rhombohedral TlInS2 (R-3m, rhombohedral)
functional: r²SCAN
1D u_rms(Tl) at 0 K: 0.047 Å
1D u_rms(In) at 0 K: 0.041 Å
1D u_rms(S) at 0 K: 0.055 Å

orthorhombic CrSnTe4 (Imma, orthorhombic)
functional: r2SCAN+rVV10
zz component of the Cr electric-field-gradient tensor in its principal axis system: -0.79 ×10²¹ V/m²
asymmetry parameter of the electric field gradient at Cr: 0.90
size of the Cr NMR quadrupolar coupling CQ: 2.87 MHz
highest nuclear quadrupole resonance frequency of chromium: 1.61 MHz
zz component of the Sn electric-field-gradient tensor in its principal axis system: -4.05 ×10²¹ V/m²
asymmetry parameter of the electric field gradient at Sn: 0.48

monoclinic IrV3O9 (C2/c, monoclinic), fluorine-on-oxygen substitution, Wyckoff site 8f, x = 0.1, y = 0.39, z = 0.91, optimal growth conditions for forming this defect
functional: r2SCAN with HSE06 band edges
remark: further charges may be stable
E_f(q = +1, EF = E_VBM): 0.26 eV
E_f(q = 0, EF = E_VBM): 1.00 eV

MgMo2O4 (Fd-3m), u: 4.1, double counting: following, bands: pbesol, kelvin: 600
functional: PBEsol+DMFT at 600 K with U = 4.1 eV
magnetic-ion contribution to the states at the poorer edge of the DMFT gap (0 if there is no gap or a wide band sets it): 85 %

monoclinic AgGeF5 (C2/c, monoclinic), holes
functional: HSE06 + SOC
remark: The holes are so heavy that they may hop rather than move in bands, which the calculation assumes
Seebeck coefficient α for a doping density of 1e+18/cm³ at room temperature: 861 μV K⁻¹
Seebeck coefficient α for a doping density of 1e+19/cm³ at room temperature: 663 μV K⁻¹
Seebeck coefficient α for a doping density of 1e+20/cm³ at room temperature: 464 μV K⁻¹
Seebeck coefficient α for a doping density of 1e+21/cm³ at room temperature: 264 μV K⁻¹

orthorhombic MnFeGaO4 (Imma, orthorhombic)
functional: r2SCAN+U
shear modulus of elasticity: 66.3 GPa
Young's modulus: 177 GPa
Poisson's ratio ν: 0.34
volumetric mass density: 5.30 g/cm³
inverse volume compressibility: 179 GPa
universal anisotropy index A^U: 0.78

Ag2PtF6 (P42/mnm)
functional: r²SCAN
mean Bader charge on silver atoms: 0.87 e
mean Bader charge on platinum atoms: 1.98 e
mean Bader charge on fluorine atoms: -0.62 e

monoclinic Ba2ScZrS6 (P2_1/c, monoclinic)
functional: r2SCAN+rVV10
Ba 5d PDOS at EF (states/eV/Ba atom): 0.16
Sc 3d PDOS at EF (states/eV/Sc atom): 0.053
Zr 4d PDOS at EF (states/eV/Zr atom): 0.049
S 3p PDOS at EF (states/eV/S atom): 1.22

monoclinic HPbSeCl (C2/m, monoclinic)
functional: rVV10
mean atomic volume: 25.1 Å³/atom

monoclinic ordered RuTe1.5Se0.5 (Pm, monoclinic)
functional: HSE
theoretical single-layer band gap: 1.37 eV

LaAg2 (Imma)
functional: r²SCAN
bulk modulus: 62 GPa

orthorhombic YPtAl2 (Cmcm, orthorhombic)
functional: r²SCAN
electronic density of states N(EF) with SO coupling: 0.34 per eV per atom
cohesive energy including spin-orbit coupling: 5.18 eV atom⁻¹

tetragonal NdCu2Ge2 (I4/mmm, tetragonal), neutral neodymium vacancy defect, Nd-rich
functional: r²SCAN
formation energy without structural relaxation: 4.60 eV
change in total magnetization ΔM (4f moments not counted): 0.0 μB

MgSi2B12 (Pnma), (100) surface, ending in Mg over 2 Si, from the bulk band edges
functional: r²SCAN
surface ionization potential (IP): 5.26 eV

tetragonal CaCu4Sn2 (I4/mcm, tetragonal)
functional: r²SCAN
mean Bader charge on calcium atoms: 1.40 e
mean Bader charge on copper atoms: -0.27 e
mean Bader charge on tin atoms: -0.17 e

rhombohedral InNbF6 (R-3, rhombohedral)
functional: r²SCAN
average Bader volume of In: 31.2 Å^3
average Bader volume of Nb: 8.5 Å^3
average Bader volume of F: 17.2 Å^3

rhombohedral Tl2MnCr3F12 (R-3m, rhombohedral)
functional: r2SCAN+U
formation enthalpy: -2.75 eV atom⁻¹

CaLa4N4 (I4/m)
functional: r²SCAN
shear modulus of elasticity: 49.2 GPa
Young's modulus: 123 GPa
Poisson's ratio ν: 0.25
volumetric mass density: 5.91 g/cm³
inverse volume compressibility: 80.9 GPa
universal anisotropy index A^U: 0.08

monoclinic Sr2Ca2CuCo3O12 (Pm, monoclinic)
functional: r2SCAN+U
mean atomic volume: 10.9 Å³/atom

cubanite (CuFe2S3) (Pnma, orthorhombic)
functional: r2SCAN0
theoretical direct band gap: 2.90 eV

film of Ag3Sn(100) [Pmmn] on ZnGa2O4(111) [Fd-3m]
functional: r2SCAN+rVV10
shortest interatomic distance across the interface: 2.17 Å
potential step due to the interface dipole: 1.05 eV

hexagonal Tl3AsO4 (P6_3, hexagonal)
functional: r²SCAN
frequency of the strongest IR mode: 777 cm⁻¹
integrated molar absorption coefficient of the strongest IR band: 1376 km/mol
total IR intensity: 4282 km/mol
highest LO frequency of the IR-active modes: 811 cm⁻¹

trigonal SrMgPd2Si2 (P-3m1, trigonal)
functional: r²SCAN
zz component of the Sr electric-field-gradient tensor in its principal axis system: -2.78 ×10²¹ V/m²
asymmetry parameter of the electric field gradient at Sr: 0.00
size of the Sr NMR quadrupolar coupling CQ: 20.5 MHz
highest nuclear quadrupole resonance frequency of strontium: 3.42 MHz
zz component of the Mg electric-field-gradient tensor in its principal axis system: 1.16 ×10²¹ V/m²
asymmetry parameter of the electric field gradient at Mg: 0.00

orthorhombic Fe4O3F5 (Cmcm, orthorhombic)
functional: r2SCAN+U
magnetization: 0.086 T